{"formula": "SrRh4As2", "sg": "P42/mnm", "xc": "r2SCAN meta-GGA", "elastic constant (C11) [GPa]": 216, "elastic constant (C12) [GPa]": 137, "elastic constant (C13) [GPa]": 122, "elastic constant (C33) [GPa]": 266, "elastic constant (C44) [GPa]": 65.8, "elastic constant (C66) [GPa]": 97.1}
{"formula": "BeZnTe2", "sg": "Pmn21", "xc": "r²SCAN+rVV10 and r²SCAN", "elastic constant (C44) [GPa]": 42.1, "elastic constant (C55) [GPa]": 41.5, "elastic constant (C66) [GPa]": 22.0}
{"formula": "Zr2Y2N3", "sg": "C2/m", "xc": "r2SCAN meta-GGA", "elastic constant (C46) [GPa]": 3.2}
{"formula": "Cr2FeTe4", "sg": "C2/m", "xc": "r2SCAN meta-GGA", "elastic constant (C11) [GPa]": 75.0, "elastic constant (C12) [GPa]": 24.4, "elastic constant (C13) [GPa]": 25.7, "elastic constant (C22) [GPa]": 100, "elastic constant (C23) [GPa]": 40.5, "elastic constant (C33) [GPa]": 85.4}
{"formula": "BaBiF5", "sg": "C2/c", "xc": "r2SCAN meta-GGA", "elastic constant (C46) [GPa]": 8.2}
{"formula": "BiRh2Sb", "sg": "P21/c", "xc": "r2SCAN meta-GGA", "elastic constant (C44) [GPa]": 66.7, "elastic constant (C55) [GPa]": 65.0, "elastic constant (C66) [GPa]": 30.4, "elastic constant (C15) [GPa]": -1.9, "elastic constant (C25) [GPa]": -0.8, "elastic constant (C35) [GPa]": 0.9}
{"formula": "La2PtZn", "sg": "P21/m", "xc": "r2SCAN meta-GGA", "elastic constant (C44) [GPa]": 19.7, "elastic constant (C55) [GPa]": 6.3, "elastic constant (C66) [GPa]": 26.9, "elastic constant (C15) [GPa]": 1.0, "elastic constant (C25) [GPa]": -1.0, "elastic constant (C35) [GPa]": -6.4}
{"formula": "Co2HfSi2", "sg": "I4/mmm", "xc": "r2SCAN meta-GGA", "elastic constant (C11) [GPa]": 345, "elastic constant (C12) [GPa]": 139, "elastic constant (C13) [GPa]": 132, "elastic constant (C33) [GPa]": 369, "elastic constant (C44) [GPa]": 127, "elastic constant (C66) [GPa]": 148}
{"formula": "Na2Se2O7", "sg": "P-1", "xc": "r2SCAN meta-GGA", "elastic constant (C45) [GPa]": 2.1, "elastic constant (C46) [GPa]": -2.2, "elastic constant (C56) [GPa]": 4.2}
{"formula": "Bi2La4SbTe", "sg": "P2/m", "xc": "r²SCAN+rVV10", "elastic constant (C46) [GPa]": 20.5}
{"formula": "AlZn3Ca2Ge4", "sg": "P-4m2", "xc": "r2SCAN meta-GGA", "elastic constant (C11) [GPa]": 89.4, "elastic constant (C12) [GPa]": 71.3, "elastic constant (C13) [GPa]": 35.9, "elastic constant (C33) [GPa]": 146, "elastic constant (C44) [GPa]": 39.6, "elastic constant (C66) [GPa]": 21.4}
{"formula": "SrCr2Se4O12", "sg": "P2/m", "xc": "r²SCAN+U", "elastic constant (C46) [GPa]": -2.6}
{"formula": "Mg6La5Ca", "sg": "Cmmm", "xc": "r2SCAN meta-GGA", "elastic constant (C11) [GPa]": 68.1, "elastic constant (C12) [GPa]": 0.5, "elastic constant (C13) [GPa]": 26.4, "elastic constant (C22) [GPa]": 62.0, "elastic constant (C23) [GPa]": 28.7, "elastic constant (C33) [GPa]": 41.9}
{"formula": "WTa6", "sg": "C2/m", "xc": "r2SCAN meta-GGA", "elastic constant (C46) [GPa]": 2.1}
{"formula": "L12 Pt3Er", "xc": "r2SCAN meta-GGA", "elastic constant (C11) [GPa]": 280, "elastic constant (C12) [GPa]": 155, "elastic constant (C44) [GPa]": 98.8}
{"formula": "Ru2WSi", "sg": "P4/mmm", "xc": "r2SCAN meta-GGA", "elastic constant (C11) [GPa]": 574, "elastic constant (C12) [GPa]": 138, "elastic constant (C13) [GPa]": 231, "elastic constant (C33) [GPa]": 464, "elastic constant (C44) [GPa]": 169, "elastic constant (C66) [GPa]": 136}
{"formula": "Ga4Mg2Sc3", "sg": "C2/m", "xc": "r2SCAN meta-GGA", "elastic constant (C44) [GPa]": 55.5, "elastic constant (C55) [GPa]": 43.2, "elastic constant (C66) [GPa]": 67.3, "elastic constant (C15) [GPa]": -0.3, "elastic constant (C25) [GPa]": 5.9, "elastic constant (C35) [GPa]": -20.1}
{"formula": "TaTeS", "sg": "P21/m", "xc": "r²SCAN+rVV10", "elastic constant (C46) [GPa]": -7.2}
{"formula": "Cu2Mg2La", "sg": "C2/m", "xc": "r2SCAN meta-GGA", "elastic constant (C11) [GPa]": 88.8, "elastic constant (C12) [GPa]": 52.0, "elastic constant (C13) [GPa]": 29.1, "elastic constant (C22) [GPa]": 71.7, "elastic constant (C23) [GPa]": 43.6, "elastic constant (C33) [GPa]": 94.5}
{"formula": "La5SrN6", "sg": "C2/m", "xc": "r2SCAN meta-GGA", "elastic constant (C44) [GPa]": 25.6, "elastic constant (C55) [GPa]": 35.5, "elastic constant (C66) [GPa]": 49.1, "elastic constant (C15) [GPa]": 27.7, "elastic constant (C25) [GPa]": -22.3, "elastic constant (C35) [GPa]": 2.2}
{"formula": "CoHoSi2", "sg": "Cmcm", "xc": "r2SCAN meta-GGA", "elastic constant (C11) [GPa]": 204, "elastic constant (C12) [GPa]": 92.7, "elastic constant (C13) [GPa]": 71.3, "elastic constant (C22) [GPa]": 233, "elastic constant (C23) [GPa]": 119, "elastic constant (C33) [GPa]": 238}
{"formula": "C14H20O2", "sg": "P-1", "xc": "r²SCAN+rVV10", "elastic constant (C45) [GPa]": 5.4, "elastic constant (C46) [GPa]": 6.8, "elastic constant (C56) [GPa]": 4.2}
{"formula": "SrGeO3", "sg": "C2/c", "xc": "r2SCAN meta-GGA", "elastic constant (C46) [GPa]": -8.7}
{"formula": "Zn3Ir2Sr", "sg": "Cmcm", "xc": "r2SCAN meta-GGA", "elastic constant (C44) [GPa]": 64.7, "elastic constant (C55) [GPa]": 34.7, "elastic constant (C66) [GPa]": 10.2}
{"formula": "AlGaZnTe2Se2", "sg": "P1", "xc": "r²SCAN+rVV10", "elastic constant (C45) [GPa]": -0.1, "elastic constant (C46) [GPa]": 0.6, "elastic constant (C56) [GPa]": 0.0}
{"formula": "RhZn2Ga", "sg": "P21/m", "xc": "r2SCAN meta-GGA", "elastic constant (C11) [GPa]": 193, "elastic constant (C12) [GPa]": 103, "elastic constant (C13) [GPa]": 84.2, "elastic constant (C22) [GPa]": 225, "elastic constant (C23) [GPa]": 99.1, "elastic constant (C33) [GPa]": 246}
{"formula": "Na3LiMn2O6", "sg": "C2/m", "xc": "r²SCAN+U", "elastic constant (C46) [GPa]": 13.8}
{"formula": "Ba2Pd4CuGa3", "sg": "P-4m2", "xc": "r2SCAN meta-GGA", "elastic constant (C11) [GPa]": 106, "elastic constant (C12) [GPa]": 51.8, "elastic constant (C13) [GPa]": 70.7, "elastic constant (C33) [GPa]": 100, "elastic constant (C44) [GPa]": 24.9, "elastic constant (C66) [GPa]": 9.7}
{"formula": "Sc4SiAsSe2", "sg": "P2/m", "xc": "r2SCAN meta-GGA", "elastic constant (C44) [GPa]": 68.3, "elastic constant (C55) [GPa]": 67.5, "elastic constant (C66) [GPa]": 56.7, "elastic constant (C15) [GPa]": -14.5, "elastic constant (C25) [GPa]": 15.1, "elastic constant (C35) [GPa]": 0.2}
{"formula": "GaNi4La2Ge3", "sg": "P-4m2", "xc": "r2SCAN meta-GGA", "elastic constant (C11) [GPa]": 193, "elastic constant (C12) [GPa]": 60.5, "elastic constant (C13) [GPa]": 102, "elastic constant (C33) [GPa]": 157, "elastic constant (C44) [GPa]": 53.5, "elastic constant (C66) [GPa]": 29.9}
{"formula": "ZrAu2Cs2Te4", "sg": "C222", "xc": "r²SCAN+rVV10", "elastic constant (C11) [GPa]": 53.1, "elastic constant (C12) [GPa]": 18.6, "elastic constant (C13) [GPa]": 15.5, "elastic constant (C22) [GPa]": 34.4, "elastic constant (C23) [GPa]": 18.8, "elastic constant (C33) [GPa]": 53.4}
{"formula": "VS2H", "sg": "P21/m", "xc": "r²SCAN+rVV10", "remark": "elastically unstable", "elastic constant (C44) [GPa]": -0.8, "elastic constant (C55) [GPa]": 0.8, "elastic constant (C66) [GPa]": 44.0, "elastic constant (C15) [GPa]": -2.0, "elastic constant (C25) [GPa]": 1.6, "elastic constant (C35) [GPa]": 0.8}